crystal, symmetry, theory, result
MgCo2Sn, P4/mmm, DFT-PBEsol, volume of the conventional unit cell (4 atoms) 54.89 Å³
CoWB3, "Cmcm, No. 63", DFT (r2SCAN), volume of the conventional unit cell (20 atoms) 166.4 Å³
Pu3Rb3SbSe8, "R-3m, No. 166", r2SCAN+rVV10, "volume of the conventional unit cell (hexagonal axes, Z = 3) 1479 Å³; volume per atom 32.87 Å³"
HgReTi2, "P4/mmm, No. 123", r2SCAN+rVV10, volume of the conventional unit cell (4 atoms) 66.04 Å³
Bi2LaSb2, "Cmcm, No. 63", DFT-PBEsol, volume of the conventional unit cell (20 atoms) 582.4 Å³
MoWZrO7, "P1, No. 1", r2SCAN+rVV10, volume of the conventional unit cell 238.2 Å³; number of formula units Z 2
NaHF, C2/m, PBEsol+D4, volume of the conventional unit cell (Z = 4) 147.1 Å³
MoRu, Pm-3m, hybrid DFT (HSE06), volume of the conventional unit cell (2 atoms) 29.51 Å³
ordered Ge0.125Si0.875, "Pm, No. 6", PET-MAD-S 1.6 (machine-learned potential), volume of the conventional unit cell 163.9 Å³; number of atoms in the cell 8; volume per atom 20.49 Å³
Rb2NaCrI6, P-3m1, hybrid DFT (HSE06), volume of the conventional unit cell 444.8 Å³; number of atoms in the cell 10
SnMgLi2Se4, "I-4, No. 82", DFT (LDA), volume of the conventional unit cell (16 atoms) 391.9 Å³; volume per atom 24.49 Å³
TiSn2Se6, R-3, DFT (LDA), "volume of the conventional unit cell (hexagonal axes, Z = 3) 623.4 Å³; volume per atom 23.09 Å³"
LaRh2, P63/mmc, DFT-PBEsol, volume of the conventional unit cell (12 atoms) 218.6 Å³; volume per atom 18.22 Å³
γ-Nb4N3, I4/mmm, SCAN, volume of the conventional unit cell (Z = 2) 165.4 Å³
bcc elemental lithium, -, DFT (r2SCAN), volume of the conventional unit cell (2 atoms) 42.21 Å³
AlNb2Mo, Fm-3m, PET-OMat-S (machine-learned potential), volume of the conventional unit cell 271.8 Å³; number of atoms in the cell 16; volume per atom 16.99 Å³